DFT results

When Sr vacancy in SrAl4O7 (space group C2/c) is calculated with r2SCAN with HSE06 band edges (remark: further charges may be stable), the free-to-bound emission linewidth at 300 K (electron capture in charge state -1) is 0.73 eV.

When a substitutional N impurity at the Se site (N_Se) in antifluorite sodium selenide is calculated with r2SCAN+rVV10 with HSE06 band edges, the 300 K emission peak width (FWHM) for capture of a VBM hole by the -1 charge state is 0.43 eV.

When interstitial Cu in CaCN2 (space group R-3m) is calculated with r2SCAN with HSE06 band edges (remark: further charges may be stable), the 300 K emission peak width (FWHM) for capture of a VBM hole by the -1 charge state is 0.73 eV.

We ran r2SCAN+rVV10 with HSE06 band edges on a substitutional Sn impurity at the Bi site (Sn_Bi) in actinium bismuth sulfide AcBi3S6 (space group No. 11) (site multiplicity 2, Wyckoff letter e, coordinates 0.06 0.25 0.16) (remark: further charges may be stable) and found that its 300 K emission peak width (FWHM) for capture of a VBM hole by the -1 charge state is 0.37 eV.

When a S-on-Sb antisite defect (S_Sb) in antimony thiophosphate (space group No. 2) (lattice site 2i, frac. coords [0.14, 0.98, 0.34]) is calculated with r2SCAN+rVV10 with HSE06 band edges, the free-to-bound emission linewidth at 300 K (electron capture in charge state 0) is 0.49 eV.

We ran r2SCAN with HSE06 band edges on a substitutional B impurity at the Hf site (B_Hf) in baddeleyite-type hafnium oxide and found that its free-to-bound emission linewidth at 300 K (electron capture in charge state 0) is 0.71 eV.

We ran r2SCAN with HSE06 band edges on a substitutional Si impurity at the As site (Si_As) in tetragonal arsenic pentoxide (Wyckoff position 4a (0.72, 0.72, 0)) (remark: further charges may be stable) and found that its free-to-bound emission linewidth at 300 K (electron capture in charge state 0) is 0.74 eV.

When a substitutional Sb impurity at the Sn site (Sb_Sn) in zinc tin selenide Zn2SnSe4 (space group No. 82) is calculated with r2SCAN+rVV10 with HSE06 band edges, the 300 K emission peak width (FWHM) for capture of a VBM hole by the 0 charge state is 0.30 eV.

When a substitutional Mg impurity at the Cu site (Mg_Cu) in BrCuHgSe (space group No. 51) is calculated with r2SCAN+rVV10 with HSE06 band edges, the 300 K emission peak width (FWHM) for capture of a VBM hole by the -1 charge state is 0.29 eV.

When a substitutional N impurity at the O site (N_O) in lithium tungsten oxide Li4WO5 (space group No. 2) (lattice site 2i, frac. coords [0.17, 0.81, 0.57]) is calculated with r2SCAN with HSE06 band edges, the free-to-bound emission linewidth at 300 K (electron capture in charge state 0) is 0.80 eV.

We ran r2SCAN with HSE06 band edges on a substitutional Pr impurity at the Mg site (Pr_Mg) in magnesium tungsten nitride Mg3WN4 (space group No. 31) (Wyckoff position 2a (0, 0.16, 0)) and found that its 300 K emission peak width (FWHM) for capture of a VBM hole by the 0 charge state is 0.49 eV.

We ran r2SCAN with HSE06 band edges on Ca vacancy in CaY2ZrO6 (space group R3) (remark: further charges may be stable) and found that its free-to-bound emission linewidth at 300 K (electron capture in charge state -1) is 0.72 eV.